First-principles data

NiCr3Ru4(BO3)8 (R-3) / r2SCAN / calculated density: 5.08 g/cm³ / cohesion energy: 6.01 eV/atom / Fermi-level density of states: 0.321 per eV per atom
tetragonal Ca₂Ag₃AlGe₄ (P-4m2, tetragonal) / r2SCAN / dNN(Ag–Ge): 2.52 Å / dNN(Al–Ge): 2.63 Å / dNN(Ca–Ge): 3.21 Å
tetragonal Ag₂TiF₆ (P4₂/mnm, tetragonal), interstitial F / r2SCAN with HSE06 band edges (remark: further charges may be stable; Its formation energy is below zero at every Fermi level, so either the crystal takes up this defect in bulk, or a competing phase that would limit it isn't listed) / zero-phonon line energy E_ZPL for capture of an electron by the defect with charge 0: 2.58 eV / relaxation energy for electron capture in charge state 0: 1.01 eV / mean phonon energy ħω for electron capture at q = 0: 48 meV / Huang–Rhys factor S (lower bound, electron capture, q = 0): 21.1 / classical ΔEb for nonradiative electron capture at charge 0: 0.61 eV / Eem (radiative e⁻ capture, initial charge 0): 1.57 eV
VBr3 (P-1) / r2SCAN+U+rVV10 / vib. free energy (50 K): 26 meV per atom / vib. free energy (100 K): 20 meV per atom / vib. free energy (200 K): -3 meV per atom / vib. free energy (298 K): -38 meV per atom / vib. free energy (600 K): -188 meV per atom / vib. free energy (1000 K): -447 meV per atom
triclinic EuB₂O₄Cl (P-1, triclinic) / r2SCAN / electron DOS mass mde: 13 m0 / effective DOS Nc (T = 300 K): 1.2e+21 cm^-3 / separation between the lowest conduction band and the next one of the same spin: 0.00 eV / energy of the opposite-spin conduction band minimum above the CBM: 4.07 eV / effective mass of a hole (m*h): 5.3 m0 / hole DOS mass mdh: 6.6 m0
triclinic KSbBrF₃ (P-1, triclinic) / r2SCAN with spin–orbit coupling / valence-band spin splitting: 0.00 meV / valence-band spin-splitting coefficient α: 0.00 eV Å / spin-splitting energy ΔE (CB): 0.00 meV / spin-splitting coefficient αCB: 0.00 eV Å
hexagonal HfMnZn₂ (P-6m2, hexagonal) / r2SCAN / magnetic moment: 0.5 μB/atom
WRh2Al (I4/mmm) / r2SCAN / density of electronic states g(E) within roughly 0.2 eV on either side of the Fermi level: 0.841 states/eV per atom / average vF: 2.975 10⁵ m/s / direction-averaged Drude plasma frequency: 4.708 eV / basal-plane Drude plasma energy ħω_p: 4.984 eV / free-carrier plasma energy in the c direction: 4.100 eV / mean ρ0 × λ over crystal directions: 8.907 10⁻¹⁶ Ω m²
ZrVSn (I4/mmm) / r2SCAN / volume-normalized absorption cross section of a small nanosphere in water (400–700 nm): 14 μm²/μm³ / volume-normalized absorption cross section of a small nanosphere in water (700–1350 nm): 5.0 μm²/μm³
orthorhombic Y₂RuSn₂ (Ibam, orthorhombic) / r2SCAN / electronic density of states N(EF) with SO coupling: 0.47 per eV per atom
trigonal Sr₃Au₄Zn₂Al₂ (P-3m1, trigonal) / r2SCAN / 4d-projected local density of states at the Fermi level per eV per strontium atom: 0.56 / 5d-projected local density of states at the Fermi level per eV per gold atom: 0.069 / 3d-projected local density of states at the Fermi level per eV per zinc atom: 0.005 / 3p-projected local density of states at the Fermi level per eV per aluminum atom: 0.80
monoclinic Cu₂Nb₂O₇ (C2/m, monoclinic) / MACE-MPA-0 (machine-learned potential) / formation energy from the elements: -1.9 eV/atom
rhombohedral TbZnPO (R-3m, rhombohedral) / r2SCAN shifted to the HSE06 gap (remark: 4f levels left out) / calculated absorption edge offset above Eg: 0.70 eV / E_onset (direct absorption, α = 10/μm): 3.39 eV / coefficient of direct absorption for 589 nm light: 0.012 per μm / theoretical maximum power conversion efficiency of a 0.5 μm thick solar cell from direct absorption: 8.5 %
amorphous Si84Al16 oxide / r2SCAN with HSE06's shift (remark: a learned potential made the glass) / calculated optical band gap (Tauc): 7.084 eV / n(633 nm): 1.489
monoclinic BaCu₂Zn₂ (C2/c, monoclinic) / r2SCAN / ε″ (interband, 3 eV): 8.6 / ε″ (interband, 5 eV): 4.4
tetragonal SrRu₂Zn₂B (P4/mmm, tetragonal) / r2SCAN / ε″ (interband, 3 eV): 11 / ε″ (interband, 5 eV): 4.3